First-principles data

## 2H-MoSe2 (P63/mmc), interstitial H, in the growth that favours it most
r²SCAN+rVV10 with HSE06 band edges results
defect formation energy at the valence band maximum (q = +1): 0.93 eV
defect formation energy at the valence band maximum (q = 0): 1.98 eV
defect formation energy at the valence band maximum (q = -1): 3.37 eV

## Ca3NbO6 (P21/c)
DFT (r2SCAN) results
elastic stiffness constant C11: 211 GPa
elastic stiffness constant C12: 85.7 GPa
elastic stiffness constant C13: 78.8 GPa
elastic stiffness constant C22: 220 GPa
elastic stiffness constant C23: 83.5 GPa
elastic stiffness constant C33: 155 GPa

## KBiO3 (Pn-3), K 2p core level, reference: potassium, in space group 229
DFT (r2SCAN) results
binding energy below the valence band edge: 291.01 eV
core-level shift: -3.59 eV
initial-state shift: -4.90 eV
screening correction to the initial-state core-level shift: 1.32 eV

## Y2PdZn5 (Cmcm)
DFT (r2SCAN) results
interband contribution to ε_2 at 0.5 eV: 99
interband contribution to ε_2 at 0.75 eV: 81
interband contribution to ε_2 at 1 eV: 56
interband contribution to ε_2 at 1.25 eV: 43
interband contribution to ε_2 at 1.5 eV: 27
interband contribution to ε_2 at 2 eV: 12

## Ca2AcSnN (P4/mmm, tetragonal)
r²SCAN+rVV10 results
Ca–N nearest-neighbor distance: 2.48 angstrom
Ac–N nearest-neighbor distance: 2.61 angstrom
Ac–Sn nearest-neighbor distance: 3.50 angstrom

## La2Fe3 (P-3m1)
r²SCAN+rVV10 results
net magnetic moment μ: 0.00 Bohr magnetons per atom

## KPuTiO5 (C2/c)
DFT (r2SCAN) results
N_V (300 K): 9.1e+19 cm⁻³
spacing between the uppermost valence band and the next one of like spin: 0.16 eV
energy separation between the spin-up and spin-down valence-band maxima: 1.06 eV

## Cs2HfBrI5 (I4mm)
DFT (PBEsol) results
remark: without LO-TO splitting
maximum zone-center phonon frequency (no LO-TO splitting): 191 cm⁻¹

## NbNi3, (0001) film, about 13 Å thick, with Ti for the outermost Nb
hybrid DFT (HSE06) results
theoretical energy band gap: 0.00 eV

## HfFe4Pd (F-43m, cubic), neutral antisite Hf on the Pd sublattice (HfPd), 24-atom supercell, referenced to the pure elements
r²SCAN+rVV10 results
defect formation enthalpy ΔH_f: -0.50 eV

## Ca2MnGaO5 (Ima2)
r²SCAN+U results
V_zz(Ca): -1.85 ×10²¹ V/m²
(V_xx − V_yy)/V_zz at the Ca site: 0.95
magnitude of C_Q(Ca): 1.83 MHz
highest pure quadrupole resonance frequency of calcium: 0.354 MHz
V_zz(Mn): 1.17 ×10²¹ V/m²
(V_xx − V_yy)/V_zz at the Mn site: 0.09

## SrSn3Te4 (R-3m)
r²SCAN+rVV10 results
net magnetic moment μ: 0.00 Bohr magnetons per atom

## HfO2-SiO2-La2O3 glass (molar ratio 56:29.7:14.3)
r²SCAN+rVV10 results
remark: a learned potential made the glass; this method failed its lab check; its conductivities tend to be low
Allen–Feldman κ at 100 K: 0.354 W/m-K
Allen–Feldman κ at 150 K: 0.474 W/m-K
Allen–Feldman κ at 200 K: 0.561 W/m-K
Allen–Feldman κ at 250 K: 0.624 W/m-K
Allen–Feldman κ at 400 K: 0.727 W/m-K
Allen–Feldman κ at 500 K: 0.760 W/m-K

## SnSi4O9 (C2, monoclinic), lattice parameters set to SnGe4O9 values
AK13 results
relative permittivity ε_r (electronic contribution, averaged over directions): 2.961
static refractive index n(0) averaged over directions: 1.721

## C22H14Cl2O (Pc, monoclinic)
r²SCAN+rVV10 results
C–H nearest-neighbor distance: 1.08 angstrom
C–C nearest-neighbor distance: 1.35 angstrom
C–O nearest-neighbor distance: 1.43 angstrom
C–Cl nearest-neighbor distance: 1.74 angstrom

## Sc8CP3Se4 (R-3m)
DFT (r2SCAN) results
optical absorption per unit volume of a small spherical particle in water between 400 and 700 nm: 12 μm²/μm³
optical absorption per unit volume of a small spherical particle in water between 700 and 1350 nm: 11 μm²/μm³